Calculated properties

We ran DFT-r2SCAN on Na2CuH3 (space group Cmce, No. 64) and found that its electron density of states mass is 2.9 m_e, its effective density of conduction states at 300 K is 1.2e+20 per cm³, its distance to the next conduction band is 0.00 eV, its hole mass is 1.1 m_e, its hole density of states mass is 1.7 m_e and its effective density of valence states at 300 K is 5.5e+19 per cm³.

When Na2Mn2Si2O7 (space group P21/c) is calculated with r²SCAN+U, the electron density of states mass is 0.47 m_e, the effective density of conduction states at 300 K is 8e+18 per cm³, the distance to the next conduction band of its spin is 0.87 eV, the hole density of states mass is 18 m_e, the effective density of valence states at 300 K is 1.8e+21 per cm³ and the distance to the next valence band of its spin is 0.16 eV.

We ran r²SCAN+rVV10 on TlAg2TcCl8 (space group P-1, No. 2) and found that its electron density of states mass is 3.3 m_e, its effective density of conduction states at 300 K is 1.5e+20 per cm³, its distance to the next conduction band of its spin is 0.38 eV, its hole mass is 0.64 m_e, its hole density of states mass is 1.5 m_e and its effective density of valence states at 300 K is 4.8e+19 per cm³.

We ran DFT-r2SCAN on YBe2B4O8(BO3) (space group Pna21) and found that its electron density of states mass is 1.2 m_e, its effective density of conduction states at 300 K is 3.3e+19 per cm³, its distance to the next conduction band is 0.00 eV, its hole mass is 8.1 m_e, its hole density of states mass is 11 m_e and its effective density of valence states at 300 K is 8.8e+20 per cm³.

We ran r²SCAN+rVV10 on CsRb2TlCl6 (space group R-3, No. 148) and found that its electron density of states mass is 1.2 m_e, its effective density of conduction states at 300 K is 3.5e+19 per cm³, its distance to the next conduction band is 2.82 eV, its hole mass is 8.9 m_e, its hole density of states mass is 20 m_e and its effective density of valence states at 300 K is 2.2e+21 per cm³.

We ran DFT-r2SCAN on LiAlCl4 (lithium tetrachloroaluminate) (space group P2_1/c, No. 14) and found that its electron density of states mass is 0.50 m_e, its effective density of conduction states at 300 K is 8.8e+18 per cm³, its distance to the next conduction band is 0.66 eV, its hole mass is 12 m_e, its hole density of states mass is 15 m_e and its effective density of valence states at 300 K is 1.4e+21 per cm³.

We ran r²SCAN+U+rVV10 on TlTiVCl6 (space group C2/c, No. 15) and found that its electron density of states mass is 11 m_e, its effective density of conduction states at 300 K is 8.6e+20 per cm³, its distance to the next conduction band of its spin is 0.00 eV, its hole mass is 25 m_e, its hole density of states mass is 12 m_e and its effective density of valence states at 300 K is 9.9e+20 per cm³.

When zinc-blende InSb (space group F-43m) is calculated with r²SCAN+rVV10, the electron density of states mass is 0.012 m_e, the effective density of conduction states at 300 K is 3.5e+16 per cm³, the distance to the next conduction band is 2.98 eV, the hole mass is 0.32 m_e, the hole density of states mass is 1.0 m_e and the effective density of valence states at 300 K is 2.7e+19 per cm³. When InSb (F-43m) is measured, the hole mass is 0.4 m_e (density-of-states).